Simulation summary

formula  symmetry  method  remark  result
CSiO₄  C222₁  DFT (r2SCAN)  -  volume of the conventional unit cell 241.3 Å³; number of formula units Z 4
Fe₂Ti₃Ta₂O₁₃  Pm  DFT-PBE  -  volume of the conventional unit cell (20 atoms) 244.8 Å³; volume per atom 12.24 Å³
TiOs₂Ge  Fm3̄m  PET-MAD-S 1.6 (machine-learned potential)  -  volume of the conventional unit cell (16 atoms) 226.0 Å³
Mg2Ga  P-62c  PET-OMat-S (machine-learned potential)  doubtful  volume of the conventional unit cell (Z = 6) 364.4 Å³